Crystal  Space group  Theory  Unit-cell volume [Å³]  Number of formula units Z
ThNiGe  P6_3/mmc  DFT (r2SCAN)  120.2  2